RbKBaSrCl₆ [R3] by WC -> conventional cell volume (hexagonal axes) 1051 Å³, number of formula units Z 3